{"compound": "trigonal BaRh₂O₆", "space_group": "P-31m", "system": "same cell size and shape as CaRh₂O₆", "method": "hybrid DFT (HSE06)", "calculated E_gap [eV]": 0.0}
{"compound": "antifluorite K₂Te", "method": "hybrid DFT (HSE06)", "calculated E_gap [eV]": 2.9}
{"compound": "rhombohedral AuScO₂", "space_group": "R-3m", "method": "hybrid DFT (HSE06)", "calculated E_gap [eV]": 3.0}
{"compound": "tetragonal KMg₄As₃", "space_group": "P4/mmm", "system": "same cell size and shape as KMg₄Sb₃", "method": "hybrid DFT (HSE06)", "calculated E_gap [eV]": 1.5}